## MoCr2Ni9 (P4/mmm)
DFT-r2SCAN results
unit cell volume: 135.2 Å³
number of formula units Z: 1

## trigonal PbZn3Se3Te (P3m1)
BEEF-vdW results
unit cell volume (Z = 1): 230.5 Å³
volume per atom: 28.81 Å³

## orthorhombic Mg3Cu2Ga3 (Cmcm)
DFT-r2SCAN results
unit cell volume (32 atoms): 543.0 Å³

## rhombohedral KBiSTe (R3m)
DFT-PBEsol results
unit cell volume (hexagonal axes, 12 atoms): 372.0 Å³

## rhombohedral calcium carbonate (R32)
DFT-r2SCAN results
unit cell volume (hexagonal axes, Z = 3): 187.8 Å³

## cubic YNi (Pm-3m)
DFT-PBE results
unit cell volume (Z = 1): 38.88 Å³
volume per atom: 19.44 Å³

## face-centered cubic elemental barium
DFT-PBEsol results
unit cell volume: 235.6 Å³
number of atoms in the cell: 4
volume per atom: 58.89 Å³

## rhombohedral Sr2RuIr3 (R-3m)
DFT-r2SCAN results
unit cell volume (hexagonal axes, Z = 3): 344.5 Å³

## trigonal GaAlNSb (P3m1)
DFT-PBEsol results
unit cell volume: 74.41 Å³
number of atoms in the cell: 4
volume per atom: 18.60 Å³

## cubic Cs2NaSbF6 (Fm-3m)
DFT-r2SCAN results
unit cell volume: 747.6 Å³
number of atoms in the cell: 40
volume per atom: 18.69 Å³

## tetragonal IrPt3 (P4/nmm)
DFT-r2SCAN results
unit cell volume (8 atoms): 120.2 Å³
volume per atom: 15.02 Å³

## bcc elemental chromium
MEAM (force field) results
unit cell volume (2 atoms): 23.91 Å³

## hexagonal Y6PtBi2 (P-62m)
r2SCAN+rVV10 results
unit cell volume: 253.3 Å³
number of atoms in the cell: 9

## cubic Ag2InGe (F-43m)
DFT-r2SCAN results
unit cell volume: 314.6 Å³
number of formula units Z: 4

## monoclinic Y2Cu3Al2 (C2/m)
GAM results
unit cell volume (Z = 2): 259.6 Å³

## rhombohedral KPrSe2 (R-3m)
r2SCAN+rVV10 results
unit cell volume (hexagonal axes): 372.4 Å³
number of atoms in the cell: 12

## trigonal Bi2InN3 (P-3m1)
DFT (LDA) results
unit cell volume: 178.5 Å³
number of atoms in the cell: 12
volume per atom: 14.88 Å³

## tetragonal Zn4SbSe2Br (I-42m)
DFT-r2SCAN results
unit cell volume: 405.8 Å³
number of atoms in the cell: 16

## WCo3 (Pmmm)
DFT-PBEsol results
unit cell volume: 45.80 Å³
number of atoms in the cell: 4

## cubic Ti2MoAu (Fm-3m)
DFT-PBEsol results
unit cell volume: 250.2 Å³
number of atoms in the cell: 16

## NaPb2BiO6 (R3)
DFT-HSE06 results
unit cell volume (hexagonal axes, 30 atoms): 430.8 Å³
volume per atom: 14.36 Å³

## Na2GeSe3 (Cmc21)
r2SCAN+rVV10 results
unit cell volume (Z = 4): 679.0 Å³

## r-boron monosulfide (R-3m)
r2SCAN+rVV10 results
unit cell volume (hexagonal axes, Z = 6): 164.4 Å³

## phase II caesium nitrate
rev-vdW-DF2 results
unit cell volume: 781.7 Å³
number of atoms in the cell: 45